Simulation summary

## VCaOSe2 (C2/m)
r2SCAN meta-GGA results
rms displacement at 298 K (O, a): 0.074 Å
rms displacement at 298 K (O, b): 0.090 Å
rms displacement at 298 K (O, c): 0.092 Å
rms displacement at 298 K (Se, a): 0.091 Å
rms displacement at 298 K (Se, b): 0.086 Å
rms displacement at 298 K (Se, c): 0.090 Å

## Ta4Fe2N (Fd-3m)
r2SCAN meta-GGA results
bulk modulus: 241 GPa

## Ta6MgC3S6 (C2/m)
r2SCAN meta-GGA results
plasma frequency: 4.14 eV
rms Fermi velocity: 6.76 ×10⁵ m/s
resistivity times mean free path: 20.2 ×10⁻¹⁶ Ω m²
lowest plasma frequency: 1.05 eV
highest plasma frequency: 5.01 eV
resistivity times mean free path along best axis: 13.8 ×10⁻¹⁶ Ω m²

## mitrofanovite Pt3Te4, dilute Ca impurity
r²SCAN+rVV10 results
remark: it replaces Te; with a chemical potential of -0.65 eV for the replaced atom
heat of solution from its element: -1.85 eV

## GeSeS (Pmm2), negative charge carriers (e⁻)
r²SCAN + SOC results
remark: The undoped crystal's own electrons and holes change the coefficient by 10 μV/K or more up to 10¹⁹ per cm³ at 600 K and up to 10¹⁹ at 900 K, and the second set's often at heavier doping and lower temperature too. Those values hang on the gap, and on giving electrons and holes the same relaxation time. r2SCAN usually makes a gap too narrow. HSE06 gives these bands a gap of 0.92 eV
Seebeck coefficient at 600 K (doping 1e+18 per cm³): -158 μV/K
Seebeck coefficient at 600 K (doping 1e+19 per cm³): -266 μV/K
Seebeck coefficient at 600 K (doping 1e+20 per cm³): -154 μV/K
Seebeck coefficient at 600 K (doping 1e+21 per cm³): -62 μV/K

## IrCaSi2 (Cmcm)
r2SCAN meta-GGA results
bulk modulus: 116 GPa

## Al4Ru5Fe (P4/mmm)
r2SCAN meta-GGA results
states at the Fermi level: 0.77 per eV per atom

## InCu2Ca (Pmma)
r2SCAN meta-GGA results
ratio of the second-greatest to the greatest of the three principal plasma energies: 0.77
share of sunlight that a flat surface absorbs: 29 %
transmittance of daylight through a film 200 nm thick: 0.00 %
plasmonic quality −ε1/ε2 at 555 nm: 0.83
reflectance at 555 nm: 65 %
contrast of the reflectance between polarisations at 555 nm: 13 points